## 1T-VS2 (P-3m1, no. 164)
r2SCAN+D4 results
volume of the conventional unit cell: 53.19 Å³
number of atoms in the cell: 3